Ba-Au compound Ba2Au in Pnma
functional: r2SCAN
hyperbolic window width ΔE: 0.00 eV
CIELAB chroma: 9
CIELAB lightness: 77
CIELAB a*: 1
b* (yellowness/blueness): 9
smallest principal value of ħω_p: 1.72 eV

barium ruthenium antimonide (BaRu2Sb2) in I4/mmm
functional: r2SCAN
hyperbolic window width ΔE: 0.00 eV
CIELAB chroma: 13
CIELAB lightness: 74
CIELAB a*: -4
b* (yellowness/blueness): 12
smallest principal value of ħω_p: 2.88 eV

NbPt2 in Immm
functional: r2SCAN
hyperbolic window width ΔE: 0.00 eV
CIELAB chroma: 2
CIELAB lightness: 78
CIELAB a*: 2
b* (yellowness/blueness): -1
smallest principal value of ħω_p: 3.82 eV

Cs-Cd-Pb-Bi compound Cs2Cd3PbBi4 in P-4m2
functional: r2SCAN
hyperbolic window width ΔE: 0.00 eV
CIELAB chroma: 6
CIELAB lightness: 75
CIELAB a*: -5
b* (yellowness/blueness): -3
solar-weighted absorptance of a planar surface: 56 %

Pd-Pb compound PdPb in P63/mmc
functional: r2SCAN
hyperbolic window width ΔE: 0.00 eV
CIELAB chroma: 12
CIELAB lightness: 87
CIELAB a*: 1
b* (yellowness/blueness): 12
smallest principal value of ħω_p: 5.54 eV

barium tin phosphide (BaSn4P5) in R-3m
functional: r2SCAN
hyperbolic window width ΔE: 0.15 eV
CIELAB chroma: 4
CIELAB lightness: 76
CIELAB a*: -4
b* (yellowness/blueness): -3
smallest principal value of ħω_p: 1.87 eV

Mg-Ni-Ga compound MgNiGa5 in P4/mmm
functional: r2SCAN
hyperbolic window width ΔE: 0.00 eV
CIELAB chroma: 3
CIELAB lightness: 89
CIELAB a*: -2
b* (yellowness/blueness): 2
smallest principal value of ħω_p: 6.64 eV

YBC in Cmcm
functional: r²SCAN+rVV10
hyperbolic window width ΔE: 0.00 eV
CIELAB chroma: 11
CIELAB lightness: 73
CIELAB a*: -5
b* (yellowness/blueness): 10
smallest principal value of ħω_p: 3.32 eV

ThRuP in Pnma
functional: r2SCAN
hyperbolic window width ΔE: 0.00 eV
CIELAB chroma: 1
CIELAB lightness: 75
CIELAB a*: 0.00
b* (yellowness/blueness): -1
smallest principal value of ħω_p: 2.87 eV

scandium nickel silicide (ScNiSi) in Pnma
functional: r2SCAN
hyperbolic window width ΔE: 0.00 eV
CIELAB chroma: 5
CIELAB lightness: 74
CIELAB a*: 3
b* (yellowness/blueness): 4
smallest principal value of ħω_p: 2.42 eV

Y5Ga3 in C2/m
functional: r2SCAN
hyperbolic window width ΔE: 0.00 eV
CIELAB chroma: 2
CIELAB lightness: 74
CIELAB a*: 2
b* (yellowness/blueness): 0.00
smallest principal value of ħω_p: 1.14 eV

Sr-Au-Zn compound Sr2Au3Zn in Pmm2
functional: r²SCAN+rVV10
hyperbolic window width ΔE: 0.00 eV
CIELAB chroma: 4
CIELAB lightness: 75
CIELAB a*: 0.00
b* (yellowness/blueness): -4
smallest principal value of ħω_p: 3.91 eV